Simulation summary

Zn6HgTe7 (R3m) was studied in GGA-PBE, where its hole mass (harmonic mean over directions) equals 0.178 m_e. Within r2SCAN+U, NaMnF₄ (I4₁md) is found to have a density of 3.26 g/cm³ and an energy above competing phases of 19 meV/atom. Within GGA-PBEsol, wurtzite aluminum nitride (under biaxial strain of +1% in the (0001) plane) is found to have a mean electron mass of 0.29 m_e. TcRh₂ (P-6m2) was studied in GGA-PBEsol, where its volume equals 13.7 Å³/atom. Within LAK, half-Heusler LuPdSb (F-43m) (remark: without LO-TO splitting) is found to have a top optical phonon of 149 cm-1. tetragonal scheelite bismuth vanadate was studied in r2SCAN+rVV10, where its density equals 7.13 g/cm³, its energy above competing phases equals -74 meV/atom and its cohesive energy equals 5.32 eV/atom. When BiVO4 (pucherite, Pbcn) is measured, the density is 6.69 g/cm³. Within HSE06, AgSbTe2 (R-3m) is found to have a density of 7.11 g/cm³ and an energy above competing phases of 28 meV/atom. When AgSbTe2 (Fm-3m) is measured, the density is 7.12 g/cm³ (composition possibly Ag19Sb29Te52). ZrTi₃Hg₅ (I4mm) was studied in GGA-PBEsol, where its volume equals 18.8 Å³/atom. ZrSnS4 (I-4) was studied in GGA-PBE (remark: doubtful: it relaxed to a cell whose proportions differ from the given one's by over 8%), where its energy of formation equals -0.77 eV/atom. Within r2SCAN, with a core hole, Al₂ZrTe₄Cl₂ (P-3m1) (element: Te) is found to have a mean Te 3d5/2 binding energy with a core hole of 573.23 eV and a range of the Te 3d5/2 binding energies over the sites of 2.28 eV. Within AM05, AgAlS₂ (silver aluminum sulfide) (P3m1) (+2% uniaxial deformation along [1-100], cell otherwise fixed) is found to have an energy relative to the unstrained cell of 2.672 meV/atom and a uniaxial stress, positive in tension of 2.405 GPa. Within GGA-PBE, Cs₃NbSe₄ (I-43m) is found to have a density of 3.91 g/cm³, an energy above competing phases of 55 meV/atom and a cohesive energy of 3.59 eV/atom. CeScPaO6 (Cmcm) was studied in r2SCAN+U, where its net moment equals 0.00 μB/atom. Within HSE06, RhSi₃P₃ (Cm) is found to have a theoretical least direct gap of 1.98 eV. AlB2-type zirconium diboride (under biaxial strain of -2.4% in the (11-20) plane) was studied in PET-OMat-S (machine-learned potential) (remark: without LO-TO splitting), where its top optical phonon equals 815 cm-1. Within HSE06, NaAg(NO₃)₂ (R-3) is found to have a theoretical band gap of 3.81 eV. Within r²SCAN, Hf2CO (R3m) is found to have a resistivity times mean free path, ρλ (along c) of 19.09 10⁻¹⁶ Ω m². LiCdSn₄ (P4/mmm) was studied in r²SCAN, where its density equals 6.68 g/cm³, its cohesive energy equals 2.56 eV/atom and its states at Fermi level equals 0.458 per eV per atom. Within HSE06, CsCaCl₃ (cesium calcium chloride) (P6₃/mmc) is found to have a theoretical least direct gap of 6.47 eV. Within r²SCAN, Zr₂NbAu (P4₂/mmc) is found to have a density of 9.95 g/cm³, an energy above competing phases of 49 meV/atom, a cohesive energy of 5.60 eV/atom and a states at Fermi level of 0.54 per eV per atom. TiAgAl₂ (P-6m2) was studied in GGA-PBEsol, where its lowest optical phonon at the zone centre (negative if imaginary) equals 93.46 cm⁻¹, its resistivity from phonons at 300 K (in the basal plane) equals 17.54 μΩ cm, its resistivity from phonons at 300 K (along c) equals 66.97 μΩ cm and its electrons' mean free path at 300 K equals 8.289 nm. Within r2SCAN+rVV10, TlInSeS (P6₃/mmc) is found to have a hole mass in the heaviest direction of 1.86 mₑ, a holes' distance to the next band at their edge of 0.82 eV, an electrons' least distance to the next band, among the states near their edge of 0.00 eV, a holes' least distance to the next band, among the states near their edge of 0.33 eV and a limited density-of-states mass of the electrons of 1.39 mₑ. Within GGA-PBEsol, lonsdaleite germanium is found to have a bulk modulus of 65 GPa. In experiments on Ge (phase not stated), the bulk modulus is 77 GPa (powder, from equation-of-state fit, energy-dispersive X-ray diffraction). Mn5P3N8 (P1) was studied in r²SCAN, where its density equals 4.60 g/cm³ and its cohesive energy equals 4.58 eV/atom. Within r²SCAN, TaWAl₄ (P4/mmm) is found to have a volume of 15.7 Å³/atom. Si₂O₃Br₂ (P321) was studied in rev-vdW-DF2, where its energy of formation equals -2.08 eV/atom. Within r²SCAN, TiW₂ (I4/mmm) is found to have a net moment of 0.00 μB/atom. Within PET-OMAD-S (machine-learned potential), RbAg₃Cl₄ (Pm-3m) is found to have a bulk modulus of 35 GPa. TeO₂ (tellurium dioxide) (Fdd2) was studied in r²SCAN, where its density equals 5.53 g/cm³, its energy above competing phases equals 14 meV/atom and its cohesive energy equals 3.69 eV/atom. As measured, TeO2 (P41212) has a cohesive energy of 3.57 eV per atom (heats of formation). As measured, TeO2 (paratellurite, P41212) has a density of 5.9 g/cm³ (single crystal, 293 K). An In-for-Ga substitution (next to 3 As and 1 P) in GaAlPAs (P3m1) (1 out of 8) was studied in HSE06@PBE, where its theoretical widest gap near the Fermi level equals 1.757 eV and its theoretical gap between filled and empty levels equals 1.757 eV. monoclinic Cu₂SiS₃ (Cc) was studied in r²SCAN, where its hole mass in the heaviest direction equals 2.82 mₑ, its holes' distance to the next band at their edge equals 0.13 eV, its electrons' least distance to the next band, among the states near their edge equals 0.54 eV and its holes' least distance to the next band, among the states near their edge equals 0.06 eV. Within r²SCAN, K₂AuAlAs₂ (Ibam) is found to have a density of 4.54 g/cm³, an energy above competing phases of 36 meV/atom and a cohesive energy of 3.02 eV/atom.